Calculated properties

With DFT-r2SCAN, we obtain for WSn2 (P6422, No. 181) a cell volume V (9 atoms) of 174.9 Å³. With r2SCAN+D3, we obtain for K2Sn2S5 (C2/c, No. 15) a cell volume V (36 atoms) of 938.2 Å³ and a volume per atom of 26.06 Å³. With DFT-PBEsol, we obtain for Sc5Ag4Cd (P4/mmm, No. 123) a cell volume V (10 atoms) of 197.3 Å³ and a volume per atom of 19.73 Å³. With GFN1-xTB (tight binding), we obtain for SiGe7 (P-43m) a cell volume V of 192.0 Å³ and a number of atoms in the cell of 8. Calculations on Hf5Os3 (P63/mcm) with DFT-PBE yield a cell volume V of 304.0 Å³ and a number of atoms in the cell of 16. With DFT-r2SCAN, we obtain for V6Ir6Be2Ge5 (P3m1, No. 156) a cell volume V of 288.6 Å³, a number of atoms in the cell of 19 and a volume per atom of 15.19 Å³. With DFT-r2SCAN, we obtain for AuAsF6 (F-43m, No. 216) a cell volume V of 478.1 Å³, a number of atoms in the cell of 32 and a volume per atom of 14.94 Å³. With DFT-r2SCAN, we obtain for Li7Mg5Ni4Ag2 (Cm, No. 8) a cell volume V of 541.9 Å³ and a number of atoms in the cell of 36. Calculations on W2Ru3Ni (P1, No. 1) with r2SCAN+rVV10 yield a cell volume V (Z = 1) of 83.02 Å³ and a volume per atom of 13.84 Å³. Calculations on Al2CS (P-3m1, No. 164) with r2SCAN+rVV10 yield a cell volume V (8 atoms) of 123.5 Å³. Calculations on Co3NiSi2 (P-4m2, No. 115) with vdW-DF3-opt1 yield a cell volume V of 71.28 Å³ and a number of atoms in the cell of 6. With DFT-r2SCAN, we obtain for TlPbLaF6 (Imm2, No. 44) a cell volume V (18 atoms) of 324.4 Å³. Calculations on Al4PAs3 (P3m1, No. 156) with DFT-PBE yield a cell volume V of 182.7 Å³ and a number of formula units Z of 1. With r2SCAN+U+rVV10, we obtain for Bi2VO4 (P21/c, No. 14) a cell volume V (56 atoms) of 860.7 Å³ and a volume per atom of 15.37 Å³. With DFT-PBE, we obtain for Ni4Al3Si (R3, No. 146) a cell volume V (hexagonal axes) of 290.2 Å³, a number of atoms in the cell of 24 and a volume per atom of 12.09 Å³. Calculations on Zn2Ge2AsP3 (C2, No. 5) with DFT-r2SCAN yield a cell volume V of 328.2 Å³ and a number of formula units Z of 2. Calculations on Ag4SiGeTe6 (Cm, No. 8) with DFT-r2SCAN yield a cell volume V of 741.2 Å³, a number of atoms in the cell of 24 and a volume per atom of 30.88 Å³. With HISS+SOC, we obtain for Ca4La3YZn4 (Cm) a cell volume V of 749.3 Å³ and a number of formula units Z of 2. Calculations on NiPt2InSb2 (P63/mmc) with DFT-r2SCAN yield a cell volume V of 231.7 Å³ and a number of formula units Z of 2. With DFT-PBEsol, we obtain for Ni2PdCuIn2 (P-6m2, No. 187) a cell volume V of 88.05 Å³, a number of atoms in the cell of 6 and a volume per atom of 14.68 Å³. Calculations on Mo2Mn3Co (R-3m, No. 166) with r2SCAN+rVV10 yield a cell volume V (hexagonal axes, 18 atoms) of 214.7 Å³ and a volume per atom of 11.93 Å³. With r2SCAN+rVV10, we obtain for MgZnGaSbN4 (Pc, No. 7) a cell volume V (Z = 2) of 201.1 Å³. Calculations on NaB2CN (Pmmn, No. 59) with DFT-r2SCAN yield a cell volume V of 216.8 Å³ and a number of formula units Z of 4. With DFT-r2SCAN, we obtain for Ag3Sn2Si3P6 (I-43m) a cell volume V of 1127 Å³ and a number of atoms in the cell of 56. Calculations on CdHg2ZnO4 (Cmmm, No. 65) with DFT-r2SCAN yield a cell volume V of 213.0 Å³, a number of formula units Z of 2 and a volume per atom of 13.31 Å³. With DFT-r2SCAN, we obtain for Ni3CoO6 (R3, No. 146) a cell volume V (hexagonal axes, 30 atoms) of 264.9 Å³. Calculations on YScIn2N4 (C2/m, No. 12) with DFT-PBE yield a cell volume V of 209.4 Å³ and a number of atoms in the cell of 16. With SCAN+rVV10, we obtain for VHg (P21/m, No. 11) a cell volume V of 69.14 Å³, a number of formula units Z of 2 and a volume per atom of 17.29 Å³. Calculations on BiFeO3 (R-3c) with DFT-r2SCAN yield a cell volume V (hexagonal axes) of 361.1 Å³ and a number of atoms in the cell of 30. With PET-OMat-S (machine-learned potential), we obtain for layered antiperovskite Li7O2Br3 a cell volume V (24 atoms) of 342.7 Å³. Calculations on C15 LaOs2 with DFT-r2SCAN yield a cell volume V (Z = 8) of 460.8 Å³. With DFT-PBEsol, we obtain for Pt6Zn8Al (R-3, No. 148) a cell volume V (hexagonal axes) of 712.7 Å³ and a number of formula units Z of 3.